DFT results

| crystal | symmetry | case | functional | remark | surface energy [J/m²] |
|---|---|---|---|---|---|
| Au6 Bi2 Ge1 | P$\bar{3}$m1 | (0001) face, 11.6 Å thick film | PET-OMAD-S (machine-learned potential) | - | 0.7 |
| Ni4Pd | R-3m | (0001) surface | r2SCAN+rVV10 | - | 2.0 |
| Cd2 In1 Pt1 | P6$_{3}$/mmc | (21$\bar{3}$0) face | RPBE | - | 0.6 |
| Ag1 Te5 | Cmcm | (100) face | r2SCAN+rVV10 | - | 0.4 |
| MoSi2O7 | C2 | (20-3) surface | DFT-r2SCAN | may be polar | 1.1 |
| Ba1 F1 Mg1 P1 | P4/nmm | (001) face | DFT-r2SCAN | may be polar | 0.9 |
| NiRhBi4 | P2/m | (001) surface, no spin | r2SCAN+rVV10 | - | 1.0 |
| In3 Te1 | Imma | (011) face | RPBE | perhaps lowered by a distortion | 0.1 |
| α-CsHF$_{2}$ | - | (101) face | DFT-r2SCAN | - | 0.2 |
| Si1 Ti1 W1 | Pnma | (100) face, 10.0 Å thick film | vdW-DF-cx | doubtful: it includes the strain energy of another functional's geometry | 3.4 |
| Er2Ru3Ge5 | Ibam | (101) surface, ending in Ru over Ge | DFT-r2SCAN | - | 1.3 |
| bandylite (Cu[B(OH)$_{4}$]Cl) | - | (102) face, terminated by Cl (out of Cu$_{2}$O$_{2}$H$_{2}$Cl$_{2}$) over H (out of OH), O (out of BO), a half layer of H, a half layer of H, O, B (out of BO), O (out of OH), Cu$_{2}$O$_{2}$H$_{2}$Cl (out of Cu$_{2}$O$_{2}$H$_{2}$Cl$_{2}$) and OH | DFT-r2SCAN | - | 0.3 |
| Ba1 F6 Pb1 | R$\bar{3}$ | (11$\bar{2}$0) face, 11.1 Å thick film | DFT-r2SCAN | - | 0.3 |
| In12 O19 Sr1 | P6$_{3}$/mmc | (10$\bar{1}$0) face | r2SCAN+rVV10 | - | 1.5 |
| P2 Pd2 Sr1 | I4/mmm | (112) face, terminated by P over SrPd$_{2}$ | DFT-r2SCAN | - | 0.7 |
| Os1 Si1 Zr1 | P$\bar{6}$2m | (20$\bar{2}$1) face | DFT-r2SCAN | - | 2.3 |
| Sc1 Zn2 | P6$_{3}$/mmc | (10$\bar{1}$1) face, terminated by a half layer of Zn over ScZn | DFT-r2SCAN | - | 1.5 |
| CdSb-type ZnAs | - | (111) face | DFT-r2SCAN | - | 0.5 |
| Al1 Bi1 O5 Si1 | P2$_{1}$/c | (101) face | DFT-r2SCAN | - | 0.9 |
| Ge2 Rh1 Y1 | Immm | (100) face, terminated by Ge2 Rh1 Y1 over Ge2 Rh1 Y1 | DFT-r2SCAN | - | 1.5 |
| Mo1 Nb1 W2 | Fm$\bar{3}$m | (110) face, 11.2 Å thick film | r2SCAN+SOC | doubtful: it includes the strain energy of another functional's geometry | 3.2 |
| Mg1 O3 Zr1 | R$\bar{3}$ | (11$\bar{2}$0) face, 8.0 Å thick film | OFR2 | doubtful: it includes the strain energy of another functional's geometry | 1.7 |
| As7 Ca4 Ir8 | P2$_{1}$/m | (10$\bar{1}$) face, terminated by a half layer of As over Ir, Ir, Ca, Ir, As, 2 As and CaIr | DFT-r2SCAN | - | 1.1 |
| Ba8 Cr1 F40 Rh7 | P$\bar{1}$ | (10$\bar{1}$) face | DFT-r2SCAN | may be polar | 0.5 |
| Ba1 Cu1 Ga4 Pt2 | R$\bar{3}$m | (10$\bar{1}$0) face, 4.9 Å thick film | DFT-r2SCAN | - | 0.8 |
| Os1 Ta3 | P4/mmm | (110) face | DFT-r2SCAN | - | 2.9 |
| Zr2Co3Ga | P63/mmc | (10-12) surface, no spin | DFT-PBEsol | - | 2.2 |
| SrLaAuTe2S | Cmcm | (011) surface, ending in Au (out of AuTe) over Te (out of AuTe) and S | r2SCAN+rVV10 | - | 0.5 |
| Al6 Ru1 Si2 | P$\bar{6}$2m | (10$\bar{1}$0) face, 5.8 Å thick film | WC | doubtful: it includes the strain energy of another functional's geometry | 1.1 |
| O4 Ti1 W1 | Cmcm | (131) face | r2SCAN+rVV10 | - | 1.6 |
| Ge1 Pt1 Y2 | P2$_{1}$/m | (20$\bar{1}$) face | DFT-r2SCAN | - | 1.3 |
| Cs4 O4 Sn1 | C2/c | (010) face | DFT-r2SCAN | - | 0.3 |